First-principles data

| compound | space group | case | theory | remark | ε(4+/2+) − E_v [eV] | E_c − ε(4+/2+) [eV] | ε(2+/0) − E_v [eV] | E_c − ε(2+/0) [eV] |
|---|---|---|---|---|---|---|---|---|
| ordered Hf0.5Zr0.5O2 | P21, #4 | S substituting for O, at (0.43, 0.14, 0.37), Wyckoff 2a | r2SCAN with HSE06 band edges | further charges may be stable | 1.33 | 4.38 | 1.83 | 3.87 |